crystal & space group & method & remark & result \\
\hline
AlB2-type YB2 & P6/mmm & r²SCAN & - & volume of the unit cell 36.45 Å³; number of formula units Z 1; volume per atom 12.15 Å³ \\
rocksalt dysprosium monosulfide & - & r²SCAN & - & volume of the unit cell 166.6 Å³; number of atoms in the cell 8 \\
gold diantimonide & Fm3̄m & optB88-vdW & - & volume of the unit cell 327.5 Å³; number of atoms in the cell 12 \\
KNdTeSe & R3m & r2SCAN+rVV10 & - & volume of the unit cell (hexagonal axes, Z = 3) 402.8 Å³ \\
potassium hexabromotitanate & I4/m & LAK & - & volume of the unit cell 560.5 Å³; number of formula units Z 2 \\
C₁₆H₁₃ClFN₃O₂S & P1̄ & r2SCAN+rVV10 & - & volume of the unit cell 763.7 Å³; number of atoms in the cell 74 \\
AlPtY & Pnma & r²SCAN & - & volume of the unit cell 235.2 Å³; number of atoms in the cell 12 \\
YRh2Zn3 & P6/mmm & vdW-DF-cx & - & volume of the unit cell (Z = 1) 97.76 Å³ \\
BaSiZn & P6₃/mmc & TM & - & volume of the unit cell 156.0 Å³; number of atoms in the cell 6 \\
PbSSeZn & R3m & PBEsol & - & volume of the unit cell (hexagonal axes) 263.2 Å³; number of atoms in the cell 12 \\
Pd₃S & Cmcm & r²SCAN & - & volume of the unit cell 252.4 Å³; number of atoms in the cell 16; volume per atom 15.78 Å³ \\
SnC3Si8 & C222 & PBEsol & - & volume of the unit cell 370.7 Å³; number of atoms in the cell 24 \\
Cd3PI3 & Pm & r2SCANh & - & volume of the unit cell 255.9 Å³; number of atoms in the cell 7 \\
β-Fe2PO5 & I41/amd & r²SCAN & - & volume of the unit cell (32 atoms) 356.2 Å³ \\
C₄NNa₄P₃ & Amm2 & HSE06 & - & volume of the unit cell (24 atoms) 532.8 Å³ \\
BiSe₄V & Pnna & PBEsol & - & volume of the unit cell 561.7 Å³; number of formula units Z 4; volume per atom 23.40 Å³ \\
W5Ti3 & P-4m2 & r²SCAN & - & volume of the unit cell 129.2 Å³; number of formula units Z 1 \\
Sn₂SrTe₃ & P3̄m1 & HSE06 & - & volume of the unit cell (Z = 1) 205.5 Å³ \\
GaH₄In₂O₈Tl & P2₁ & HSE06+D3 & - & volume of the unit cell (32 atoms) 304.6 Å³; volume per atom 9.520 Å³ \\
IrNi₃Si₄ & Pm & GFN1-xTB (tight binding) & doubtful: it relaxed to a cell whose proportions differ from the given one's by over 8% & volume of the unit cell 113.9 Å³; number of formula units Z 1 \\
Pb₄S₃Se & Pmmm & SevenNet-0 (machine-learned potential) & - & volume of the unit cell 222.8 Å³; number of formula units Z 1; volume per atom 27.85 Å³ \\
AlCoNiZr & F4̄3m & r²SCAN & - & volume of the unit cell (Z = 4) 227.4 Å³; volume per atom 14.21 Å³ \\
Se₄SiSn & C2 & LDA & - & volume of the unit cell 691.8 Å³; number of formula units Z 4 \\
GaISe & P2₁/m & PBEsol+D3(BJ) & doubtful: it relaxed to a cell whose proportions differ from the given one's by over 8% & volume of the unit cell (Z = 2) 170.0 Å³; volume per atom 28.34 Å³ \\
CdI2-type hafnium diselenide & - & SevenNet-l3i5+D3(BJ) (machine-learned potential) & - & volume of the unit cell (3 atoms) 73.47 Å³; volume per atom 24.49 Å³ \\
Zr3Pb2C2 & P-3m1 & r²SCAN & - & volume of the unit cell (Z = 1) 132.7 Å³ \\
AlGaN₂ & Pmn2₁ & LDA & - & volume of the unit cell 85.51 Å³; number of formula units Z 2 \\
ordered Cd₀.₂₅Hg₀.₂₅Zn₀.₅Te & I4̄ & HSE06 & - & volume of the unit cell (16 atoms) 511.5 Å³ \\
KLaRbS₂Te₂Y & P2/m & HISS & - & volume of the unit cell (8 atoms) 271.1 Å³; volume per atom 33.88 Å³ \\
FeTa & Pm3̄m & r²SCAN & - & volume of the unit cell 28.70 Å³; number of atoms in the cell 2 \\
BaGeO₂S & P4/mmm & MACE-MPA-0 (machine-learned potential) & - & volume of the unit cell 84.53 Å³; number of atoms in the cell 5; volume per atom 16.91 Å³ \\
aluminum diboride & P6/mmm & CHGNet 0.3.0 (machine-learned potential) & - & volume of the unit cell (3 atoms) 25.57 Å³ \\